First-principles data

When positive charge carriers (holes) in La2MgO4 (space group Cmce, #64) is calculated with HSE06 + spin-orbit coupling, the 600 K Seebeck coefficient when doped to 1e+18 carriers per cubic centimeter is 828 μV/K, the 600 K Seebeck coefficient when doped to 1e+19 carriers per cubic centimeter is 630 μV/K, the 600 K Seebeck coefficient when doped to 1e+20 carriers per cubic centimeter is 432 μV/K and the 600 K Seebeck coefficient when doped to 1e+21 carriers per cubic centimeter is 243 μV/K.
When ScCrMn (space group Amm2, #38) is calculated with DFT (r2SCAN), the Drude plasma frequency is 1.04 eV, the rms Fermi velocity ⟨v_F²⟩^(1/2) is 0.99 ×10⁵ m/s, the ρλ is 48.7 ×10⁻¹⁶ Ω m², the smallest principal plasma frequency is 1.01 eV, the maximum plasma energy ħω_p is 1.11 eV and the electrical resistivity times electron mean free path (ρ·λ) for transport along the best axis is 46.7 ×10⁻¹⁶ Ω m².
When CaLa3Co8P8 (space group P4/mmm, #123) is calculated with DFT (r2SCAN), the theoretical electronic band gap is 0.0 eV.
We ran r2SCAN+rVV10 on CuTi2Te4 (space group Fd-3m, #227) and found that its absolute local spin moment on Ti including SOC is 0.57 μ_B and its net spin magnetic moment including spin–orbit interaction is 1.06 μB per formula unit.
We ran r2SCAN + spin-orbit coupling on holes in AgO (space group I41/a) (remark: The undoped crystal's own electrons and holes change the coefficient by 10 μV/K or more up to 10¹⁹ per cm³ at 300 K, up to 10²⁰ at 600 K and up to 10²¹ at 900 K, and the second set's often at heavier doping and lower temperature too. Those values, of which some even have their sign reversed, hang on the gap, and on giving electrons and holes the same relaxation time. r2SCAN usually makes a gap too narrow. HSE06 gives these bands a gap of 0.89 eV) and found that its 900 K Seebeck coefficient when doped to 1e+18 carriers per cubic centimeter is -14 μV/K, its 900 K Seebeck coefficient when doped to 1e+19 carriers per cubic centimeter is -8 μV/K, its 900 K Seebeck coefficient when doped to 1e+20 carriers per cubic centimeter is 51 μV/K and its 900 K Seebeck coefficient when doped to 1e+21 carriers per cubic centimeter is 177 μV/K.
When free carriers (electrons) in C3H4KN7O (space group P21, #4) is calculated with r2SCAN + spin-orbit coupling (remark: The electrons are so heavy that they may hop rather than move in bands, which the calculation assumes), the 300 K Seebeck coefficient when doped to 1e+18 carriers per cubic centimeter is -688 μV/K, the 300 K Seebeck coefficient when doped to 1e+19 carriers per cubic centimeter is -490 μV/K, the 300 K Seebeck coefficient when doped to 1e+20 carriers per cubic centimeter is -296 μV/K and the 300 K Seebeck coefficient when doped to 1e+21 carriers per cubic centimeter is -127 μV/K.
We ran r2SCAN with HSE06 band edges on the O vacancy (V_O) in BaSr2O3 (space group P-3m1, #164) (2d (1/3, 2/3, z) with z = 0.82, growth limit where the defect's ΔH_f is lowest) (remark: further charges may be stable) and found that its midgap formation energy is -1.05 eV.
We ran DFT (r2SCAN) on MgRu5Ga6 (space group Immm, #71) and found that its optical absorption per unit volume of a small spherical particle in water between 400 and 700 nm is 15 μm²/μm³ and its optical absorption per unit volume of a small spherical particle in water between 700 and 1350 nm is 4.7 μm²/μm³.
When Nd2Ti3O8Cl2 (space group Pbcn, #60) is calculated with DFT (r2SCAN), the electron effective mass along [001] is 5.4 m_0.
When CaRuSi2 (space group P4/mmm) is calculated with HSE12+SOC (remark: without LO-TO splitting), the top zone-centre optical mode is 418 cm⁻¹.
We ran DFT (r2SCAN) on Ca2LaBiO6 (space group R-3, #148) and found that its distance to the convex hull is 71 meV per atom, its atomization energy per atom is 5.32 eV/atom, its volumetric mass density is 5.65 g/cm³ and its formation enthalpy with spin-orbit coupling is -2.530 eV/atom.
We ran hybrid DFT (HSE06) on the (010) surface of Bi3AlO6 (space group Cmc21) (ending in 2 O over O, from the bulk band edges) and found that its surface EA is 3.1 eV.
When NbFeSb(110) on top of LiZnN(110) is calculated with r2SCAN+rVV10, the W_sep is 2.22 J/m^2, the shortest film–substrate distance is 1.96 Å and the interfacial dipole is 1.48 eV.
We ran DFT (r2SCAN) on magnesium dimolybdate (MgMo2O7) (space group P21/c, #14) and found that its V_zz at the Mg nucleus is -0.175 ×10²¹ V/m², its asymmetry parameter η of the Mg EFG tensor is 0.41, its Mg quadrupolar coupling magnitude is 0.842 MHz and its highest NQR transition frequency for Mg is 0.245 MHz.
We ran r2SCAN+rVV10 on Y6MoSb2 (space group P-62m) (remark: metallic, and in good metals electrons carry most of the heat) and found that its K/G is 1.61, its longitudinal wave velocity is 4.42 km/s, its speed of sound (transverse waves) is 2.58 km/s, its mean sound velocity v_m is 2.86 km/s, its T_D is 281 K and its κ_L,min is 0.58 W m-1 K-1.
When titanium pyroarsenate (TiAs2O7) (space group C2/c, #15) is calculated with DFT (r2SCAN), the conduction-band effective mass is 1.70 m_0.